First-principles data

Task: estimate the r²SCAN shifted to the HSE06 gap result for NaLiZn2F8 [C2/m].
Answer: calculated E_onset − E_g 0.13 eV, optical absorption edge at 10 μm⁻¹ (direct transitions only) 2.36 eV, direct absorption coefficient at 589 nm 0.00 per μm and photovoltaic efficiency limit of a 0.5 μm film from direct optical transitions 15.2 %